## NaBC6H3F5 in P21
r2SCAN+rVV10 results
unit-cell volume: 346.2 Å³
number of atoms in the cell: 32

## La4BBrCl4 in C2/m
r2SCAN+rVV10 results
cell volume: 599.6 Å³
number of formula units Z: 2

## HgZnS2 in P63mc
WC results
conventional cell volume (8 atoms): 180.3 Å³

## K2Pd3S4 in Fddd
r²SCAN results
unit-cell volume (Z = 8): 1693 Å³

## Ta2O5 in C2/m
GGA-PBEsol results
volume of the conventional unit cell (14 atoms): 193.5 Å³

## Fe3Co4 in R-3m
SevenNet-0 (machine-learned potential) results
cell volume V (hexagonal axes): 237.7 Å³
number of formula units Z: 3

## Ti2F5 in C2/c
r2SCAN+U results
unit cell volume (Z = 4): 383.0 Å³

## HfPd2P2 in P-3m1
r²SCAN results
volume of the conventional unit cell (Z = 1): 81.77 Å³

## parkerite-type Pd3Bi2Se2
r2SCAN+rVV10 results
cell volume: 609.3 Å³
number of formula units Z: 4

## Ag2TaSbO6 in R3
r2SCAN+rVV10 results
cell volume V (hexagonal axes): 405.3 Å³
number of formula units Z: 3

## Pb3(B3O7)(NO3) in Pnma
rev-vdW-DF2 results
unit cell volume: 931.6 Å³
number of formula units Z: 4
volume per atom: 13.70 Å³

## Cs3LuAs2 in Ibam
r²SCAN results
cell volume V (24 atoms): 1020 Å³
volume per atom: 42.49 Å³

## rocksalt ScN
GGA-PBE results
conventional cell volume (Z = 4): 92.22 Å³

## Cd5ZnSSe5 in Pm
Stillinger-Weber (force field) results
unit cell volume (Z = 1): 315.2 Å³

## Ag3Au2Zn9 in C2/m
r²SCAN results
unit cell volume: 443.2 Å³
number of atoms in the cell: 28

## BAl2P2As in Imm2
r²SCAN results
unit cell volume: 217.5 Å³
number of formula units Z: 2

## LiGeBiTe3 in P3m1
r²SCAN results
cell volume: 175.1 Å³
number of atoms in the cell: 6

## MgPoO3 in Pnma
r²SCAN results
cell volume V: 241.2 Å³
number of atoms in the cell: 20

## SrLaTaO5 in C2
r2SCAN+rVV10 results
volume of the conventional unit cell (Z = 4): 435.8 Å³
volume per atom: 13.62 Å³

## Mg3CdO4 in Pmmm
MACE-MPA-0 (machine-learned potential) results
conventional cell volume: 86.23 Å³
number of formula units Z: 1
volume per atom: 10.78 Å³

## Cu2SnTe3 in Cm
r²SCAN results
unit-cell volume: 344.5 Å³
number of formula units Z: 2

## K3RhClF5 in Cm
PET-MAD-S 1.6 (machine-learned potential) results
cell volume (20 atoms): 416.5 Å³

## φ-AgIn2
r²SCAN results
unit cell volume: 269.9 Å³
number of atoms in the cell: 12

## chalcopyrite CdGeAs2 in I-42d
r²SCAN results
unit cell volume: 403.2 Å³
number of formula units Z: 4
volume per atom: 25.20 Å³